Computed values

| Compound | Space group | Theory | Result |
|---|---|---|---|
| Ca$_6$Ge$_2$Pd | No. 189 | r2SCAN | magnetisation 0.010 T; spin polarisation at Fermi level 0.0 % |
| Ca$_2$Ge$_4$Ni$_3$Pt | No. 115 | r2SCAN | magnetisation 0.040 T; spin polarisation at Fermi level -1 % |
| Cu$_2$F$_8$GdNa | No. 97 | r2SCAN | magnetisation 0.39 T |
| MnPd6In5 | Cmmm | r2SCAN | magnetisation 0.25 T; spin polarisation at Fermi level 0.0 % |
| HfZn$_2$Zr$_2$ | No. 127 | r2SCAN | magnetisation 0.11 T; spin polarisation at Fermi level -13 % |
| Ag$_2$CsF$_8$Hg | No. 2 | r2SCAN | magnetisation 0.055 T; spin polarisation at Fermi level 100 % |
| Br$_6$PuSrTl | No. 163 | r2SCAN+rVV10 | magnetisation 0.17 T |
| Ag$_3$Au$_2$Ba$_8$ | No. 65 | r2SCAN | magnetisation 0.011 T; spin polarisation at Fermi level 19 % |
| PdY$_3$Zn | No. 69 | r2SCAN | magnetisation 0.014 T; spin polarisation at Fermi level -1 % |
| H$_2$SnTi$_3$ | No. 40 | r2SCAN | magnetisation 0.21 T; spin polarisation at Fermi level -14 % |
| Ni5Pt6As | Immm | r2SCAN | magnetisation 0.42 T; spin polarisation at Fermi level -64 % |
| F$_6$Fr$_2$MgNa | No. 225 | r2SCAN | magnetisation 0.070 T; spin polarisation at Fermi level -100 % |
| Cr$_3$MnSe$_8$ | No. 166 | r2SCAN+rVV10 | magnetisation 0.46 T; spin polarisation at Fermi level 52 % |
| Zr3B4 | Immm | r2SCAN | magnetisation 0.033 T; spin polarisation at Fermi level -29 % |
| NiPaRh$_2$ | No. 123 | r2SCAN | magnetisation 0.062 T; spin polarisation at Fermi level -63 % |
| Fe6GaGe | P-6m2 | r2SCAN | magnetisation 1.81 T; spin polarisation at Fermi level -23 % |